Calculated properties

When Mn2GaS4 (Fd-3m, cubic) is calculated with MACE-MPA-0 (machine-learned potential) (remark: not the ground state), the cell volume is 1083 Å³ and the number of formula units Z is 8.